rock-salt tin telluride (Fm-3m); WC; unit cell volume: 252.2 Å³; number of atoms in the cell: 8